DFT results

Ti2Pt3 (C2/m)
functional: DFT-r2SCAN
unit-cell volume (Z = 2): 153.7 Å³

La2SnTe3 (P-4m2)
functional: HSEsol
volume of the unit cell (6 atoms): 184.1 Å³
volume per atom: 30.69 Å³

Y4Ni3Si4 (P-6m2)
functional: DFT-r2SCAN
cell volume (Z = 1): 209.8 Å³

diplatinum silicide (P63/mmc)
functional: DFT-PBEsol
volume of the unit cell: 87.71 Å³
number of atoms in the cell: 6

VNi3Se4 (P-43m)
functional: DFT-r2SCAN
unit-cell volume (8 atoms): 157.2 Å³

Ru2NiAl3 (P4/mmm)
functional: DFT-r2SCAN
cell volume: 76.94 Å³
number of atoms in the cell: 6

HgP2 (P63/mmc)
functional: DFT (LDA)
remark: doubtful: it relaxed to a cell whose proportions differ from the given one's by over 8%
unit cell volume: 120.6 Å³
number of atoms in the cell: 6
volume per atom: 20.09 Å³

Zn8Ti7SiN16 (P1)
functional: DFT-PBEsol
volume of the conventional unit cell: 371.5 Å³
number of formula units Z: 1